{"formula": "Mn1 Pd1 Pt4", "sg": "#12", "xc": "r2SCAN", "remark": "not the ground state", "unit cell volume [Å³]": 181.2, "number of formula units Z": 2, "volume per atom [Å³]": 15.10}
{"formula": "Ga1 La2 Mo1 O6", "sg": "#14", "xc": "r2SCAN", "unit cell volume [Å³]": 251.6, "number of atoms in the cell": 20}
{"formula": "Al2 As1 B2 P3", "sg": "#38", "xc": "r2SCAN", "unit cell volume (16 atoms) [Å³]": 262.2}
{"formula": "O1 Sr2 Te1", "sg": "#166", "xc": "PBE", "unit cell volume (hexagonal axes, 12 atoms) [Å³]": 318.5}
{"formula": "KNbO3", "sg": "Pm-3m", "xc": "SevenNet-l3i5+D3(BJ) (machine-learned potential)", "unit cell volume (Z = 1) [Å³]": 65.68}
{"formula": "Ge1 Ti1 V1", "sg": "#59", "xc": "PET-OMAD-S (machine-learned potential)", "remark": "doubtful: it relaxed to a cell whose proportions differ from the given one's by over 8%", "unit cell volume (6 atoms) [Å³]": 87.83}
{"formula": "K2CdSnS4", "sg": "I-4", "xc": "r2SCAN", "unit cell volume (16 atoms) [Å³]": 461.1}
{"formula": "SrSnN2", "sg": "R-3m", "xc": "r2SCAN", "unit cell volume (hexagonal axes, 12 atoms) [Å³]": 173.3}
{"formula": "NbWS4", "sg": "Cm", "xc": "LDA", "unit cell volume [Å³]": 208.2, "number of atoms in the cell": 12, "volume per atom [Å³]": 17.35}
{"formula": "Ba1 Co1 Fe1 P2", "sg": "#119", "xc": "SevenNet-l3i5 (machine-learned potential)", "unit cell volume (Z = 2) [Å³]": 180.1, "volume per atom [Å³]": 18.01}
{"formula": "Cr16O25", "sg": "P-3", "xc": "r2SCAN+U", "unit cell volume [Å³]": 439.5, "number of formula units Z": 1}
{"formula": "Co2 Fe1 Zn1", "sg": "#123", "xc": "r2SCAN", "unit cell volume [Å³]": 46.36, "number of atoms in the cell": 4}
{"formula": "As2 Br1 C1 Cl1 Sr2", "sg": "#8", "xc": "SevenNet-0+D3(BJ) (machine-learned potential)", "remark": "doubtful: it relaxed to a cell whose proportions differ from the given one's by over 8%", "unit cell volume (Z = 2) [Å³]": 374.9}
{"formula": "As2 Ga1 N2 Sb3", "sg": "#35", "xc": "PBEsol", "unit cell volume [Å³]": 339.1, "number of atoms in the cell": 16}
{"formula": "Ba2 N1", "sg": "#164", "xc": "r2SCAN", "unit cell volume (3 atoms) [Å³]": 106.5}
{"formula": "K2 O6 Rb2 S1 Se1", "sg": "#156", "xc": "r2SCAN+D3(BJ)", "unit cell volume (Z = 1) [Å³]": 231.9}
{"formula": "HfMoTiN3", "sg": "P3m1", "xc": "PBEsol", "unit cell volume (6 atoms) [Å³]": 61.05, "volume per atom [Å³]": 10.18}
{"formula": "LiYF4", "sg": "P4/nbm", "xc": "r2SCAN", "unit cell volume [Å³]": 140.6, "number of formula units Z": 2}
{"formula": "Ce1 F6 Pb1", "sg": "#13", "xc": "r2SCAN", "unit cell volume [Å³]": 242.9, "number of atoms in the cell": 16}
{"formula": "Al2 Mo3 Nb3", "sg": "#155", "xc": "PET-OMat-S (machine-learned potential)", "unit cell volume (hexagonal axes, Z = 3) [Å³]": 396.1}
{"formula": "Cl12 In1 K4 Ta1", "sg": "#166", "xc": "PET-OMAD-S+D3(BJ) (machine-learned potential)", "unit cell volume (hexagonal axes) [Å³]": 1390, "number of formula units Z": 3, "volume per atom [Å³]": 25.73}
{"formula": "MnFeN2", "sg": "I-42d", "xc": "PBEsol", "unit cell volume (Z = 4) [Å³]": 146.4}
{"formula": "Sr2InNbO6", "sg": "Fm-3m", "xc": "r2SCAN", "unit cell volume [Å³]": 547.9, "number of formula units Z": 4}
{"formula": "F5 Li2 Sb1", "sg": "#8", "xc": "optB86b-vdW", "unit cell volume [Å³]": 226.6, "number of atoms in the cell": 16}
{"formula": "Cu1 In3 P2 S2", "sg": "#115", "xc": "r2SCAN", "unit cell volume (8 atoms) [Å³]": 187.7}
{"formula": "Al3 As3 Bi1 Ga1", "sg": "#25", "xc": "MS1", "unit cell volume [Å³]": 202.0, "number of formula units Z": 1}
{"formula": "In5 N2 P2 Sb1", "sg": "#160", "xc": "r2SCAN", "unit cell volume (hexagonal axes, Z = 3) [Å³]": 688.9}
{"formula": "Ca1 F2", "sg": "#58", "xc": "PBEsol", "unit cell volume (Z = 2) [Å³]": 94.01, "volume per atom [Å³]": 15.67}
{"formula": "Hg1 N1 Sr2", "sg": "#63", "xc": "r2SCAN", "unit cell volume [Å³]": 404.2, "number of formula units Z": 4}
{"formula": "KMgInAs2", "sg": "P2/m", "xc": "HSEsol", "unit cell volume (10 atoms) [Å³]": 268.0}
{"formula": "Si4 Ti1 W1", "sg": "#22", "xc": "PET-MAD-S 1.6 (machine-learned potential)", "unit cell volume [Å³]": 323.9, "number of atoms in the cell": 24}
{"formula": "Bi1 Br3", "sg": "#12", "xc": "PET-MAD-S 1.6+D3(BJ) (machine-learned potential)", "unit cell volume (Z = 4) [Å³]": 563.6, "volume per atom [Å³]": 35.22}